DFT results

Compound, Space group, System, Theory, Remark, Result
CuPt4Sc5, "P4/mmm, tetragonal", -, r²SCAN, -, resistivity times mean free path along worst axis 23.5 ×10⁻¹⁶ Ω m²
NiCaBa, "P2_1/m, monoclinic", -, r2SCAN+rVV10, -, interband ε2 (3 eV) 6.3; interband ε2 (5 eV) 2.5
WOF3, "C2/m, monoclinic", -, r2SCAN+U+rVV10, -, volume 12.4 Å³/atom
Sn3As2Se3Te3, "C2/m, monoclinic", -, MACE-MPA-0 (machine-learned potential), -, energy of formation -0.14 eV/atom
MnRb4S4, "P4_2/nmc, tetragonal", -, r2SCAN+rVV10, -, nearest neighbours (Mn–S) 2.20 Å; nearest neighbours (Rb–S) 3.35 Å
U2SbN2, "I4/mmm, tetragonal", "(101) facet, outermost layer U, subsurface N", r²SCAN, -, work function 2.74 eV
HgTl2Ge2Cl6, "P-1, triclinic", -, r2SCAN+rVV10, -, energy above hull 70 meV/atom; cohesive energy 2.88 eV/atom; density 5.04 g/cm³; formation energy with spin-orbit coupling -0.891 eV/atom
Hf2ON2, C2, -, r2SCAN shifted to the HSE06 gap, -, onset of direct absorption at 1 per μm 3.59 eV; calculated onset above band gap 0.04 eV; onset of direct absorption at 10 per μm 3.89 eV; direct absorption at 589 nm 0.00 per μm; efficiency of an ideal solar cell 0.5 μm thick by direct absorption 0.9 %
ferroelectric LiNbO3, R3c, "+2% biaxial strain in the (0001) plane, other dimensions held", BLYP, -, "energy relative to the unstrained cell 5.942 meV/atom; mean in-plane stress, positive in tension 4.036 GPa"
VPO4, Pnma, -, r2SCAN+U, -, "electrons per atom (filled shells, V 3d) 3.1; band centre from the valence band top (filled shells, V 3d) -2.36 eV; electrons per atom (filled shells, P 3p) 1.0; band centre from the valence band top (filled shells, P 3p) -6.91 eV; electrons per atom (filled shells, O 2p) 5.0; band centre from the valence band top (filled shells, O 2p) -4.69 eV"
NbCs2Te3, "Cmcm, orthorhombic", -, r2SCAN+rVV10, -, hole mass (along c) 4.3 m_e; hole mass (along b) 38 m_e
Cd2GeSiP4, "I-4, tetragonal", -, SOGGA, doubtful, mean electron mass 0.31 m_e
La2TeF4, "R-3m, rhombohedral", -, r²SCAN, -, "electrons per atom (filled shells, Te 5p) 4.6; band centre from the valence band top (filled shells, Te 5p) -1.48 eV; electrons per atom (filled shells, F 2p) 5.5; band centre from the valence band top (filled shells, F 2p) -5.83 eV"
Ti4GeBCP, P3m1, 1 + 1 superlattice, r²SCAN, -, energy of formation -0.89 eV/atom
Ta4NbMo, Amm2, -, MACE-MPA-0 (machine-learned potential), -, shear modulus (Hill average) 41.97 GPa; Young's modulus (Hill average) 118.0 GPa; highest zone-centre vibration of the computed cell 194.6 cm⁻¹; energy of mixing from Nb5Mo and Ta5Mo in the Cmmm structure -12.32 meV/atom; Poisson's ratio (Hill average) 0.406; longitudinal speed of sound in a polycrystal 4.320 km/s
ZnOs3Zr2, "P6_3/mmc, hexagonal", -, r²SCAN, -, net moment 0.25 μB/atom
RaSr2S3, P-3m1, -, LDA (VWN), -, calculated band gap 2.15 eV
Ag4Mg3La2, "Cmce, orthorhombic", -, r²SCAN, -, width of hyperbolic range 0.00 eV; mean interband ε2 from 800 to 2500 nm 51
perovskite ScLaO3, -, interstitial hydrogen (H_i), HSE06, -, transition level above valence band (+1/-1) 4.06 eV; transition level below conduction band (+1/-1) 1.78 eV
MoMnCu6, P-6m2, -, r²SCAN, not the ground state, density of states within about 0.2 eV of the Fermi level 0.552 states/eV per atom; spin polarisation near the Fermi level -18.65 %; largest spin moment on one atom 4.120 μB
YNi4Cd, F-43m, -, r²SCAN, -, bulk modulus 145 GPa
W3MoSe8, P-6m2, Se 3d5/2 core level, HSE06, -, binding energy from the valence band top 53.50 eV
K3VO3S, P21/m, holes, r2SCAN + spin-orbit coupling, "The holes are so heavy that they may hop rather than move in bands, which the calculation assumes", Seebeck coefficient at 900 K (doping 1e+18 per cm³) 818 μV/K; Seebeck coefficient at 900 K (doping 1e+19 per cm³) 619 μV/K; Seebeck coefficient at 900 K (doping 1e+20 per cm³) 421 μV/K; Seebeck coefficient at 900 K (doping 1e+21 per cm³) 219 μV/K
In2HfC, P63/mmc, -, HSE06, -, calculated band gap 0.00 eV